- trigonal hafnium titanium vanadium sulfide (Hf$_{2}$TiV$_{2}$S$_{10}$) in #164, neutral S vacancy (site 2 of 5), 45 atoms/cell: PBEsol+DMFT largest long-lived d-shell local moment in the paramagnetic state 0.900 Bohr magnetons, maximum equal-time d-shell moment 1.929 Bohr magnetons
- monoclinic strontium vanadium oxide (Sr$_{3}$VO$_{4}$) in #13: PBEsol+DMFT largest long-lived d-shell local moment in the paramagnetic state 2.953 Bohr magnetons, maximum equal-time d-shell moment 3.015 Bohr magnetons